First-principles data

1. Fe1 Ga3 in P4₂/mnm, tetragonal: r²SCAN volume of the conventional unit cell 248.3 Å³, number of atoms in the cell 16
2. LaPtSi in I41md: r²SCAN volume of the conventional unit cell (Z = 4) 266.8 Å³
3. Bi2 O6 W1 in C2/m, monoclinic: r²SCAN unit cell volume 498.2 Å³, number of atoms in the cell 36, volume per atom 13.84 Å³
4. BaSrPCl in R3m: r²SCAN conventional cell volume (hexagonal axes) 393.4 Å³, number of formula units Z 3
5. C3 Se1 Zn3 in P-6m2, hexagonal: HSE unit cell volume 92.42 Å³, number of atoms in the cell 7
6. Ge1 O4 Ti1 in F-43m, cubic: WC volume of the unit cell 542.8 Å³, number of formula units Z 4, volume per atom 22.61 Å³
7. LaTlSTe in R3m: MACE-MPA-0 (machine-learned potential) volume of the unit cell (hexagonal axes, 12 atoms) 410.8 Å³
8. Mn1 O12 P3 Ta1 in R-3, rhombohedral: r²SCAN+U unit cell volume (hexagonal axes) 1320 Å³, number of formula units Z 6, volume per atom 12.94 Å³
9. Ni3 Sn4 in C2/m, monoclinic: r²SCANh volume of the unit cell (14 atoms) 245.0 Å³
10. Ni1 W2 in Fm-3m, cubic: r²SCAN+rVV10 cell volume 188.0 Å³, number of atoms in the cell 12
11. Bi3 Se2 Te2 in R-3m, rhombohedral: r²SCAN+rVV10 unit cell volume (hexagonal axes) 666.3 Å³, number of formula units Z 3
12. ordered SrHf₀.₅Ti₀.₅O₃ in I4/m, tetragonal: GGA-PBE cell volume 261.4 Å³, number of atoms in the cell 20
13. Hf1 Pb1 S3 in R3c, rhombohedral: r²SCAN+rVV10 cell volume V (hexagonal axes, Z = 6) 708.0 Å³
14. ordered Sr₀.₅Ca₁.₅PbSnPo₃Te in Fmmm, orthorhombic: r²SCAN cell volume V 2279 Å³, number of atoms in the cell 64, volume per atom 35.61 Å³
15. BaSr3Ti2Tc2O12 in P4/mmm: r²SCAN unit cell volume 494.0 Å³, number of formula units Z 2
16. Ag5 Au2 in C2/m, monoclinic: GGA-PBEsol cell volume V (Z = 2) 234.1 Å³
17. Hf3TiO8 in P-43m: SevenNet-l3i5 (machine-learned potential) unit cell volume (12 atoms) 130.5 Å³, volume per atom 10.87 Å³
18. ordered Hf₀.₅Zr₀.₅CrMo in Imm2, orthorhombic: GGA-PBEsol conventional cell volume (12 atoms) 193.1 Å³
19. Co2 Cu1 Ni1 in P2₁/m, monoclinic: GGA-PBEsol unit cell volume 84.85 Å³, number of formula units Z 2
20. Co1 Cu3 Ni2 Rh2 in Fmm2, orthorhombic: GGA-PBE volume of the conventional unit cell (32 atoms) 392.4 Å³, volume per atom 12.26 Å³
21. As1 Cd1 S3 Tl1 in Pmn2₁, orthorhombic: r²SCAN+rVV10 unit-cell volume (24 atoms) 648.0 Å³
22. Ba1 Ca1 S2 in P6₃/mmc, hexagonal: r²SCAN+rVV10+SOC unit cell volume 217.1 Å³, number of formula units Z 2
23. CrB-type ZrAl: LDA conventional cell volume (8 atoms) 150.0 Å³
24. ordered HgS₀.₂₅Te₀.₇₅ in P3m1, trigonal: GAM cell volume 293.4 Å³, number of atoms in the cell 8
25. Al5 N2 P1 Sb2 in Cm, monoclinic: MACE-MPA-0 (machine-learned potential) (remark: doubtful: it relaxed to a cell whose proportions differ from the given one's by over 8%) unit cell volume 366.8 Å³, number of formula units Z 2, volume per atom 18.34 Å³
26. orthorhombic ZnSb in Pbca: PBE0 conventional cell volume 393.9 Å³, number of atoms in the cell 16, volume per atom 24.62 Å³
27. Ba3 O5 V1 in I4/mcm, tetragonal: r²SCAN+U unit-cell volume 628.2 Å³, number of atoms in the cell 36
28. Na2 O4 P1 Tl1 in I-42m, tetragonal: MS0 unit cell volume (Z = 2) 232.7 Å³
29. La2 O6 Sc1 Ti1 in Pm, monoclinic: PET-OMat-S (machine-learned potential) unit cell volume (Z = 1) 158.6 Å³, volume per atom 15.86 Å³
30. ordered ZnGa₀.₅Al₀.₅ in C2/m, monoclinic: r²SCAN volume of the conventional unit cell (8 atoms) 123.8 Å³
31. InAlGa4N6 in Cm: GGA-PBEsol cell volume (24 atoms) 284.4 Å³
32. As2 O3 in P2₁, monoclinic: r²SCAN+D3(BJ)-ATM unit-cell volume 324.5 Å³, number of formula units Z 4